DFT results

DFT-r2SCAN predicts that Ti4VPd [C2/m] has a Ti 3d partial density of states at the Fermi level per eV per Ti atom of 0.66, a V 3d partial density of states at the Fermi level per eV per V atom of 0.31 and a Pd 4d partial density of states at the Fermi level per eV per Pd atom of 0.16.
rVV10 gives Mo4S5Se3 [P3m1] a lowest optical phonon frequency at Γ (imaginary shown as negative) of 18.24 1/cm.
DFT-PBEsol predicts that Cd3ZnO4 [I4/mmm] has a D(E) averaged from about 0.2 eV below to about 0.2 eV above E_F of 0.112 states/eV per atom.
DFT-PBEsol gives Co3PtN [Pm-3m] an average volume per atom of 10.5 Å³ per atom.
DFT-HSE06 predicts that C12H12FeO6 [P21/c] has a calculated bandgap energy of 1.24 eV.
r²SCAN with spin–orbit coupling gives mobile electrons in Zr2TiO6 [P42/mnm] a thermoelectric power at room temperature and a carrier density of 1e+18 cm⁻³ of -754 μV K⁻¹, a thermoelectric power at room temperature and a carrier density of 1e+19 cm⁻³ of -555 μV K⁻¹, a thermoelectric power at room temperature and a carrier density of 1e+20 cm⁻³ of -358 μV K⁻¹ and a thermoelectric power at room temperature and a carrier density of 1e+21 cm⁻³ of -172 μV K⁻¹.
HSE06 with spin–orbit coupling predicts that positive charge carriers (holes) in LiBaAs [P-6m2] has a thermoelectric power at 900 K and a carrier density of 1e+18 cm⁻³ of 629 μV K⁻¹, a thermoelectric power at 900 K and a carrier density of 1e+19 cm⁻³ of 434 μV K⁻¹, a thermoelectric power at 900 K and a carrier density of 1e+20 cm⁻³ of 249 μV K⁻¹ and a thermoelectric power at 900 K and a carrier density of 1e+21 cm⁻³ of 114 μV K⁻¹.
r²SCAN+rVV10 predicts that Ra2SiSe2S2 [P21/m] has a nearest-neighbour Si–S distance of 2.12 Å, a nearest-neighbour Si–Se distance of 2.28 Å and a nearest-neighbour Ra–S distance of 3.28 Å.
DFT-r2SCAN predicts that Ba2SrY2Cu2PtO10 [C2/m] has a distance to the convex hull of 0.0 meV atom⁻¹, an energy of cohesion of 5.54 eV atom⁻¹, a mass per unit volume of 6.73 g/cm3 and a SOC-corrected formation energy of -2.434 eV atom⁻¹.
r²SCAN with HSE06 band edges gives antisite beryllium on the germanium sublattice (BeGe) in BeCdGe2P4 [I-4] (Wyckoff position 2b at (0, 0, 0.5), most favourable chemical potential limit for the defect) (remark: further charges may be stable) a defect formation energy at the valence band maximum (q = -1) of 2.24 eV and a defect formation energy at the valence band maximum (q = -2) of 2.67 eV.
DFT-r2SCAN gives In4Sn3O12 [P1] a largest linear electro-optic coefficient of 0.77 pm/V, a maximum n³r of 7.09 pm/V and a maximum n³r/ε with ε along the applied field of 0.41 pm/V.
DFT-r2SCAN predicts that MgAu6Ge [P4/mmm] has a bare intraband plasma frequency ħω_p of 5.78 eV, a smallest principal value of unscreened ħω_p of 5.65 eV, a quasi-static Q_LSPR (−ε_1/ε_2) at 633 nm of 0.93, a total solar absorptance of an opaque surface of 27 %, a visible light transmission (VLT) through a 10 nm film of 30 % and an energy width ΔE of the hyperbolic window of 0.00 eV.